TiRh2Au in P4/mmm by r2SCAN meta-GGA => interband ε2 (0.5 eV) 26, interband ε2 (0.75 eV) 29, interband ε2 (1 eV) 26, interband ε2 (1.25 eV) 37, interband ε2 (1.5 eV) 43, interband ε2 (2 eV) 50
Mg3Au2Al7 in No. 166 by r2SCAN meta-GGA => interband ε2 (3 eV) 12, interband ε2 (5 eV) 2.6
Er4Ni13C4 in No. 65 by r2SCAN meta-GGA => interband ε2 (3 eV) 12, interband ε2 (5 eV) 7.2
Pd2PtAu in R3m by r2SCAN meta-GGA => interband ε2 (0.5 eV) 132, interband ε2 (0.75 eV) 64, interband ε2 (1 eV) 39, interband ε2 (1.25 eV) 32, interband ε2 (1.5 eV) 29, interband ε2 (2 eV) 20